PSe (space group C2/m) / r²SCAN+rVV10 / formation energy per atom -0.03 eV atom⁻¹
(H3O)CdCl2F (space group P-3m1) / r²SCAN+rVV10 / formation energy per atom -1.37 eV atom⁻¹
Ti2V2Ir (space group I4/mmm) / DFT (r2SCAN) / formation energy per atom -0.48 eV atom⁻¹
GeSiS3 (space group P2_1/c) / DFT (r2SCAN) (remark: doubtful: it includes the strain energy of another functional's geometry) / formation energy per atom -0.57 eV atom⁻¹
Fr2NaScI6 (space group Fm-3m) / r²SCAN+rVV10 / formation energy per atom -1.59 eV atom⁻¹
NbPd6Zn (space group P4/mmm) / DFT-PBEsol / formation energy per atom -0.46 eV atom⁻¹
Gd2W2O9 (space group Pbcn) / DFT (r2SCAN) / formation energy per atom -2.91 eV atom⁻¹ [lab value: Gd2W2O9 (P21/c): formation enthalpy -3795 kJ/mol (298 K)]
CaZn2N2 (space group P-3m1) / r²SCAN+rVV10 / formation energy per atom -0.60 eV atom⁻¹
LiNi2Ga3 (space group P4/mmm) / DFT (r2SCAN) / formation energy per atom -0.34 eV atom⁻¹
LiBa2RuO6 (space group Fm-3m) / SevenNet-0 (machine-learned potential) / formation energy per atom -1.91 eV atom⁻¹
NiAl4Si (space group P4/mmm) / r²SCAN+rVV10 / formation energy per atom -0.24 eV atom⁻¹
LaY2Ag2 (space group Cmcm) / DFT (r2SCAN) / formation energy per atom -0.21 eV atom⁻¹
Sn4Se5Te3 (space group P3m1) / MACE-MPA-0 (machine-learned potential) (remark: doubtful: it includes the strain energy of another functional's geometry) / formation energy per atom -0.10 eV atom⁻¹
W2Se3Te (space group P2/m), freestanding sheet, layer count 1 / rVV10 / formation energy per atom -0.23 eV atom⁻¹
CoGa2I8 (space group C2/m) / r²SCAN+U+rVV10 / formation energy per atom -0.46 eV atom⁻¹
SrAl2ZrO6 (space group R32) / DFT (r2SCAN) / formation energy per atom -3.29 eV atom⁻¹
RhRu2Al3 (space group P4/mmm) / DFT (LDA) / formation energy per atom -0.81 eV atom⁻¹
Cu2Co3In3 (space group P-62m) / DFT-PBEsol / formation energy per atom 0.29 eV atom⁻¹
Sc4Pd2AuGa (space group R-3m) / DFT (r2SCAN) / formation energy per atom -0.83 eV atom⁻¹
cadmium polonide (space group F-43m) / HSE06+D3 / formation energy per atom -0.25 eV atom⁻¹
Au2In (space group Cmc2_1) / DFT (r2SCAN) / formation energy per atom -0.19 eV atom⁻¹
BaNi3Li2 (space group P6/mmm) / DFT-PBEsol / formation energy per atom 0.08 eV atom⁻¹
RhNiP (space group P4/nmm) / PET-OMat-S (machine-learned potential) / formation energy per atom -0.66 eV atom⁻¹
BaBi2ZrO6 (space group R-3) / MACE-MPA-0 (machine-learned potential) / formation energy per atom -2.26 eV atom⁻¹